DFT results

1. ScCuSeTe (space group R3m), -1.5% [11-20] uniaxial strain: B3PW91 calculated bandgap 1.03 eV
2. Fm-3m NaCl(100) on P-43m Cu3TaSe4(110), fit 3: r²SCAN+rVV10 ideal work of separation (W_sep) 0.382 J m-2, shortest interatomic distance across the interface 2.27 angstrom, interface dipole Δ -1.29 eV